Computed values

When CaSO4 (anhydrite, Cmcm) is measured, the density is 2.9 g/cm³ (given as specific gravity). When anhydrous calcium sulfate [Pmn21] is calculated with DFT-r2SCAN, the ρ is 2.948 g/cm^3, the average nearest-neighbor distance is 1.612 angstrom, the lattice parameter along the a axis is 6.902 angstrom, the length of lattice vector b is 4.739 angstrom, the cell length c is 4.689 angstrom and the mean bond length between the Ca site and its 6 nearest neighbours is 2.455 angstrom.
We ran r2SCAN+rVV10 with HSE06 band edges on the sulfur self-interstitial (S_{i}) in Ba1 S3 Sn1 [Pnma] (in the growth that favours it most) and found that its midgap formation energy is 1.57 eV.
When Al9 Ca1 Sr4 [R-3m] is calculated with DFT-r2SCAN, the L* (CIELAB colour) is 80, the a* value is -2, the CIE b* is -3 and the metric chroma C*ab is 3.
We ran r2SCAN+rVV10 on Ce1 Cs2 S4 Sn1 [P2/m] and found that its computed smallest direct gap including spin–orbit coupling (SOC) is 0.19 eV.
We ran TASK on MgS [R3m] and found that its computed electronic band gap is 6.0 eV.
We ran a photovoltaic cell's simulation (drift-diffusion, with HSE06's gap and AMSET on r2SCAN's bands) on cadmium germanium nitride [P41212] and found that its power conversion efficiency under 520 nm laser illumination is 6.4 %, its fill factor under 520 nm laser illumination is 54 %, its short-circuit current density Jsc normalized to laser irradiance at 520 nm is 78 mA/W and its open-circuit voltage under 520 nm laser illumination is 1.54 V.
When Sb-121 Moessbauer spectrometry of Ge1 La2 Sb1 [Cmcm] is calculated with r2SCAN+rVV10, the antimony isomer shift referenced to InSb is 0.98 mm/s, the Sb quadrupole interaction eQV_zz is -0.20 mm/s, the EFG Vzz (Sb) is 0.45 ×10²¹ V/m² and the EFG asymmetry (Sb) is 0.13.
When a mercury-site vacancy (VHg) in ordered Hg0.5Zn0.5Se [I-42d] is calculated with r2SCAN+rVV10 with HSE06 band edges, the (+2/0) CTL above the VBM is 0.12 eV, the (+2/0) CTL below the CBM is 0.88 eV, the (0/-1) CTL above the VBM is 0.28 eV, the (0/-1) CTL below the CBM is 0.73 eV, the (-1/-2) CTL above the VBM is 0.33 eV and the (-1/-2) CTL below the CBM is 0.67 eV.
We ran LDA (VWN) on Al4 Fe1 Hf3 [P4/mmm] and found that its computed electronic band gap is 0.0 eV.
When columbite-type NiV2O6 [Pbcn] is calculated with r2SCAN+U, the net spin moment is 0.2 μB per atom.
When diarsenic pentasulfide [C2/c] is calculated with r2SCAN+rVV10, the shear modulus G is 6.8 GPa, the tensile modulus is 17.7 GPa, the lateral contraction ratio ν is 0.31, the ρ is 2.92 g/cm^3, the bulk modulus −V(∂P/∂V) is 12.9 GPa and the universal anisotropy index A^U is 9.6.
We ran DFT-PBEsol on a neutral aluminum-site vacancy (v_{Al}) in Al1 C4 Ti1 V2 [P-1] (32-atom cell, from the pure elements) and found that its energy of formation is 4.4 eV.